1. a-Al33.5Zr5.4O61.1: r2SCAN+rVV10 (remark: a learned potential made the glass) mass per unit volume 3.647 g/cm^3, elastic modulus 156.427 GPa, avg. CN of cations 4.937, bond length averaged over all bonds 1.875 angstrom, formation energy per atom (E_form) -3.298 eV per atom
2. amorphous Fe79B15C6: r²SCAN (remark: a learned potential made the glass) volumetric mass density 7.36 g/cm^3
3. La2Pd5Ge2 (R-3m): r²SCAN crystal density 9.22 g/cm^3, formation energy with respect to competing phases 156 meV per atom, energy of cohesion 4.73 eV per atom, density of states at the Fermi level 0.67 per eV per atom
4. NiVTe2 (Pmna): r²SCAN crystal density 6.57 g/cm^3, formation energy with respect to competing phases 14 meV per atom, energy of cohesion 3.88 eV per atom, density of states at the Fermi level 0.18 per eV per atom